orthorhombic zinc monoselenide [Cmc2_1, #36]
functional: PET-OMAD-S (machine-learned potential)
conventional cell volume (Z = 4): 179.0 Å³

tetragonal SrFePtP2 [I-4m2, #119]
functional: HSE06 hybrid DFT
conventional cell volume (Z = 2): 175.6 Å³
volume per atom: 17.56 Å³

Fe4B3 [C2/c]
functional: DFT (PBEsol)
conventional cell volume (28 atoms): 231.6 Å³

HfRuI6 [P-31m]
functional: rev-vdW-DF2
conventional cell volume (8 atoms): 286.6 Å³

hexagonal CuBSi [P6_3/mmc, #194]
functional: DFT (PBEsol)
conventional cell volume (Z = 2): 69.80 Å³

cubic elemental sulfur [Pm-3m, #221]
functional: DFT (PBE)
conventional cell volume: 17.25 Å³
number of atoms in the cell: 1

tetragonal ZrAgZnIn [P4mm, #99]
functional: DFT (PBEsol)
conventional cell volume: 73.08 Å³
number of atoms in the cell: 4

monoclinic FeTi(BO3)2 [P2/c, #13]
functional: r²SCAN+U
conventional cell volume: 186.8 Å³
number of atoms in the cell: 20

orthorhombic FrAuS [Cmcm, #63]
functional: DFT (PBEsol)
conventional cell volume: 409.9 Å³
number of formula units Z: 4

triclinic In7RhSe20 [P1, #1]
functional: r²SCAN+rVV10
conventional cell volume: 777.0 Å³
number of formula units Z: 1

tetragonal CaRhAl4Si2 [P4/mmm, #123]
functional: r2SCAN meta-GGA
conventional cell volume (8 atoms): 141.9 Å³

cubic Ce2EuO4 [Fd-3m, #227]
functional: r2SCAN meta-GGA
conventional cell volume (Z = 8): 1039 Å³

orthorhombic MgZnGeS4 [Imma, #74]
functional: DFT-LDA
conventional cell volume: 531.4 Å³
number of atoms in the cell: 28

LaLuCu2O2S2 [P4mm]
functional: r²SCAN+D3(BJ)-ATM
conventional cell volume: 124.2 Å³
number of formula units Z: 1

trigonal CaAlZr6N8 [P3m1, #156]
functional: r2SCAN meta-GGA
conventional cell volume: 195.4 Å³
number of atoms in the cell: 16

monoclinic LiAgScAlSe4 [C2, #5]
functional: HSE06 hybrid DFT
conventional cell volume: 407.7 Å³
number of formula units Z: 2

La2NI2Br [C2/m]
functional: r²SCAN+rVV10
conventional cell volume: 752.4 Å³
number of atoms in the cell: 24
volume per atom: 31.35 Å³

rhombohedral C4Cl3CoO4Ge [R3, #146]
functional: CHGNet 0.3.0+D3(BJ) (machine-learned potential)
conventional cell volume (hexagonal axes): 719.6 Å³
number of formula units Z: 3

SbVS4 [P3m1]
functional: PBE+D3(BJ)
conventional cell volume: 119.3 Å³
number of atoms in the cell: 6
volume per atom: 19.88 Å³

monoclinic In2SeS4 [C2/m, #12]
functional: SevenNet-l3i5+D3(BJ) (machine-learned potential)
conventional cell volume: 343.4 Å³
number of atoms in the cell: 14

Mg3ScNi4 [P4/mmm]
functional: r2SCAN meta-GGA
conventional cell volume (Z = 1): 113.8 Å³

YZn3Ga4 [P4/mmm]
functional: r2SCAN meta-GGA
conventional cell volume (Z = 1): 143.0 Å³
volume per atom: 17.88 Å³

CuZnO2 [P-6m2]
functional: DFT (PBE)
conventional cell volume: 46.00 Å³
number of atoms in the cell: 4
volume per atom: 11.50 Å³

cubic Ba7Sr [Im-3m, #229]
functional: r2SCAN meta-GGA
conventional cell volume: 1022 Å³
number of formula units Z: 2

vacancy-ordered double perovskite rubidium hexabromostannate(IV) [Fm-3m, #225]
functional: DFT (PBEsol)
conventional cell volume (36 atoms): 1205 Å³
volume per atom: 33.46 Å³

cubic AgCu2Al [F-43m, #216]
functional: DFT (PBEsol)
conventional cell volume: 215.7 Å³
number of atoms in the cell: 16

orthorhombic Ta3V [Cmmm, #65]
functional: r2SCAN meta-GGA
conventional cell volume (Z = 30): 2058 Å³

monoclinic LiAlV2O4 [P2/m, #10]
functional: r²SCAN+U
conventional cell volume: 70.96 Å³
number of formula units Z: 1

Mg2Hg2S3Se [Cmm2]
functional: HSE06 hybrid DFT
conventional cell volume: 401.6 Å³
number of formula units Z: 2

tetragonal LaCuAs2 [P4/nmm, #129]
functional: DFT (PBEsol)
conventional cell volume (Z = 2): 161.2 Å³

tetragonal Ba2HfS2Te2 [I4/mmm, #139]
functional: DFT-LDA
conventional cell volume (Z = 2): 408.0 Å³
volume per atom: 29.14 Å³

hexagonal HgZnS2 [P6_3mc, #186]
functional: DFT (PBE)
conventional cell volume (8 atoms): 187.1 Å³